With r²SCAN+rVV10 with HSE06 band edges, we obtain for I4/m Ga2Te5(100) on R-3m GaGeTe(0001) a valence offset (film less substrate) of -1.22 eV and a conduction offset (film less substrate) of -0.530 eV. Calculations on TaNi6Zn in P4/mmm with r2SCAN yield a plasma frequency of 2.73 eV, a rms Fermi velocity of 2.45 ×10⁵ m/s, a resistivity times mean free path of 21.4 ×10⁻¹⁶ Ω m², a lowest plasma frequency of 2.26 eV, a highest plasma frequency of 2.94 eV and a resistivity times mean free path along best axis of 19.7 ×10⁻¹⁶ Ω m². With r²SCAN+rVV10, we obtain for Sr2NiPt in R3m a plasma frequency of 2.68 eV, a rms Fermi velocity of 4.94 ×10⁵ m/s, a resistivity times mean free path of 37.3 ×10⁻¹⁶ Ω m², a lowest plasma frequency of 2.54 eV, a highest plasma frequency of 2.74 eV and a resistivity times mean free path along best axis of 32.4 ×10⁻¹⁶ Ω m². Calculations on NbRhAl in P63/mmc with r2SCAN yield a formation energy of -0.7 eV per atom.